Pd5TlTe (P4/mmm, No. 123) by r2SCAN meta-GGA → unit-cell volume (7 atoms) 125.1 Å³, volume per atom 17.87 Å³
Bi2ZrO5 (C2, No. 5) by r2SCAN+rVV10 → unit cell volume 1961 Å³, number of formula units Z 16, volume per atom 15.32 Å³
YbPd2 (Fd-3m, No. 227) by r2SCAN-L → cell volume V 443.1 Å³, number of formula units Z 8
Mg4(CN2)N2 (P2_12_12_1, No. 19) by HSE06 hybrid DFT → conventional cell volume 416.9 Å³, number of formula units Z 4